First-principles data

r²SCAN+rVV10 run on IrCo₃TaNb (R3m, #160) finished: density of states within about 0.4 eV of the Fermi level = 0.928 states/eV per atom, spin polarisation near the Fermi level = -17.72 %, largest spin moment on one atom = 1.687 μB
HISS run on SnCd₃S₄ (P4/mmm, #123), neutral Sn-on-Cd antisite defect (Sn_{Cd}) (site 2 of 2), simulation box of 32 atoms finished: density of states within about 0.4 eV of the Fermi level = 0.057 states/eV per atom
HSE06 hybrid DFT run on Sc₅Ge₃ (Fmmm, #69), Mn on the Sc site (Mn_{Sc}) (14-fold site), 1 out of 20 (remark: doubtful: the cells may be in different spin or electronic states, so their differences needn't come from the stated change) finished: density of states within about 0.4 eV of the Fermi level = 0.513 states/eV per atom
DFT (PBEsol) run on In₂AuCuPt₄ (P4/mmm, #123), superlattice, 1/1 stacking finished: density of states within about 0.4 eV of the Fermi level = 0.275 states/eV per atom
DFT (PBEsol) run on AlCo₂Si (Fm-3m, #225) finished: density of states within about 0.4 eV of the Fermi level = 0.469 states/eV per atom, spin polarisation near the Fermi level = 18.09 %, largest spin moment on one atom = 0.597 μB
DFT (PBEsol) run on Sn (Cmcm) finished: density of states within about 0.4 eV of the Fermi level = 0.090 states/eV per atom
DFT (PBEsol) run on CrB-type YGe (Cmcm) finished: density of states within about 0.4 eV of the Fermi level = 0.508 states/eV per atom
HSE06 hybrid DFT run on ZnPdLa (Pnma, #62), Li on the Zn site (Li_{Zn}), 1 out of 8 finished: density of states within about 0.4 eV of the Fermi level = 0.512 states/eV per atom
DFT-LDA run on Pt₃NbS₈ (P-3m1, #164), +2.4% (0001) biaxial strain finished: density of states within about 0.4 eV of the Fermi level = 0.253 states/eV per atom
DFT-LDA run on Sn8Ge7Si (P3m1), neutral Sn vacancy (site 4 of 8), 48-atom cell finished: density of states within about 0.4 eV of the Fermi level = 0.203 states/eV per atom
r2SCAN meta-GGA run on Ga₂Al₄Zn₂Fe (Amm2, #38) finished: density of states within about 0.4 eV of the Fermi level = 0.395 states/eV per atom
HSE06 hybrid DFT run on BiCu₃O₄ (Pm-3n, #223), Cl on the O site (Cl_{O}), 1 out of 16 finished: density of states within about 0.4 eV of the Fermi level = 0.281 states/eV per atom
mBEEF run on La4RhIn (C2/c), Hg substituting for In, 1 in 4 finished: density of states within about 0.4 eV of the Fermi level = 0.979 states/eV per atom
HSE06 hybrid DFT run on Ru₆TiGe₆ (P6/mmm, #191), fixed TiCo₆Ge₆ cell finished: density of states within about 0.4 eV of the Fermi level = 0.377 states/eV per atom, spin polarisation near the Fermi level = -2.92 %, largest spin moment on one atom = 0.741 μB
vdW-DF3-opt2 run on GaHf₄O₈ (F-43m, #216), (001)-plane biaxial strain: -1.5%, cell clamped out of plane finished: density of states within about 0.4 eV of the Fermi level = 0.222 states/eV per atom
mBEEF run on Cu₂Au₄Sr₃ (C2/m, #12), neutral Cu-site vacancy (V_{Cu}), simulation box of 27 atoms finished: density of states within about 0.4 eV of the Fermi level = 0.379 states/eV per atom
AM05 run on PdTa₂ (P4/nmm, #129) finished: density of states within about 0.4 eV of the Fermi level = 0.796 states/eV per atom
r²SCAN+D3(BJ)-ATM+SOC run on Zr2MoRh (P4/mmm), neutral Mo vacancy, 32-atom cell finished: density of states within about 0.4 eV of the Fermi level = 0.859 states/eV per atom
HSE06 hybrid DFT run on Ba3CrN3 (P63/m), B substituting for N, 1 in 12 finished: density of states within about 0.4 eV of the Fermi level = 0.114 states/eV per atom, spin polarisation near the Fermi level = -3.66 %, net spin moment of the cell = 1.998 μB, largest spin moment on one atom = 0.114 μB
r2SCAN meta-GGA run on NiLa₂P (Pnma, #62) finished: density of states within about 0.4 eV of the Fermi level = 0.693 states/eV per atom, shear modulus (Hill average) = 31.63 GPa, Young's modulus (Hill average) = 81.99 GPa, Poisson's ratio (Hill average) = 0.296, longitudinal speed of sound in a polycrystal = 4.110 km/s, transverse speed of sound in a polycrystal = 2.212 km/s
r2SCAN meta-GGA run on Sr6Ag3AlSn2 (C2) finished: density of states within about 0.4 eV of the Fermi level = 0.636 states/eV per atom
DFT (PBEsol) run on GaMnMo₄Se₈ (F-43m, #216), -2% (111) biaxial strain finished: density of states within about 0.4 eV of the Fermi level = 0.453 states/eV per atom, spin polarisation near the Fermi level = -71.34 %, largest spin moment on one atom = 2.661 μB, energy relative to the unstrained cell = 6.887 meV/atom, mean in-plane stress, positive in tension = -2.767 GPa
r²SCAN+rVV10 run on AlGa₃Cu₄Sc₂ (P-4m2, #115), Ge on the Al site (Ge_{Al}), 1 out of 4 finished: density of states within about 0.4 eV of the Fermi level = 0.457 states/eV per atom
HISS run on MoW₃Ge₄Si₄ (P4mm, #99), neutral Mo-site vacancy (V_{Mo}), simulation box of 48 atoms finished: density of states within about 0.4 eV of the Fermi level = 0.130 states/eV per atom